compound  theory  bulk resistivity at room temperature [μΩ cm]
L21 InAu2Ho  r2SCAN  19